DFT results

Compound  Space group  Method  Highest polar longitudinal frequency [cm-1]
Cr2TiO8  C2/c  r2SCAN and r2SCAN+rVV10  1104
α-samarium(III) molybdate  -  r2SCAN  962
PrB2O4Cl  P-1  r2SCAN  1574
Sm3(BO3)S3  P-1  r2SCAN  1339
CoGaCrO4  P4_122  r2SCAN+U and HSE06  699
Zr3Ni4Bi2Sb2  I-42m  r2SCAN  252
SrBi2SnO6  R3  r2SCAN  594
geikielite (MgTiO3)  R-3  r2SCAN  815
OsSbSe  P21/c  r2SCAN  285
CH5B9Br5Cs  P4/nmm  r2SCAN and r2SCAN+rVV10  3254
magnesium chromite (MgCr2O4)  Cmcm  r2SCAN+U and HSE06  754
Li6MoN4  P4_2/nmc  r2SCAN  882
PbTi2O5  Pmmn  r2SCAN  950
Ba2Ti6O13  C2/m  r2SCAN+U and HSE06  899
indium β-alumina (InAl11O17)  -  r2SCAN  1043
Ba(SCN)Cl  P21/m  r2SCAN  2147